Calculated properties

## Zr-Ni-Ir compound Zr5Ni2Ir (space group I4/mcm)
r²SCAN results
states at the Fermi level: 1.06 per eV per atom

## LaGa2Ge2 (lanthanum gallium germanide) (space group I4/mmm)
r²SCAN results
states at the Fermi level: 0.38 per eV per atom

## Ni2MnTe6 (space group C2/m)
r2SCAN+rVV10 results
states at the Fermi level: 0.51 per eV per atom

## La-Au-Sn compound LaAu4Sn12 (space group Im-3)
r²SCAN results
states at the Fermi level: 0.31 per eV per atom

## Ba-Ce-Mg-Bi compound Ba2CeMg2Bi4 (space group C2/m)
r2SCAN+rVV10 results
states at the Fermi level: 0.17 per eV per atom

## Ni9Ge2S2 (space group I-4m2)
r²SCAN results
states at the Fermi level: 0.55 per eV per atom

## Sc4NiPd2Ag (space group R-3m)
r²SCAN results
states at the Fermi level: 0.66 per eV per atom

## Ti-Ni-Pt compound TiNiPt6 (space group P4/mmm)
r²SCAN results
states at the Fermi level: 0.95 per eV per atom

## PdPtAuBi (space group F-43m)
r²SCAN results
states at the Fermi level: 0.51 per eV per atom

## Zr-Ru-Ag compound Zr3Ru2Ag (space group P4/mmm)
r²SCAN results
states at the Fermi level: 0.57 per eV per atom

## Ir3ZnB2 (iridium zinc boride) (space group Pmma)
r²SCAN results
states at the Fermi level: 0.29 per eV per atom